First-principles data

- Sc2CuGa3 in Fmmm: DFT (r2SCAN) ε_2^inter(0.5 eV) 43, ε_2^inter(0.75 eV) 19, ε_2^inter(1 eV) 16, ε_2^inter(1.25 eV) 19, ε_2^inter(1.5 eV) 19, ε_2^inter(2 eV) 15
- NbS in Cm: DFT (r2SCAN) ε_2^inter(0.5 eV) 29, ε_2^inter(0.75 eV) 22, ε_2^inter(1 eV) 18, ε_2^inter(1.25 eV) 19, ε_2^inter(1.5 eV) 22, ε_2^inter(2 eV) 22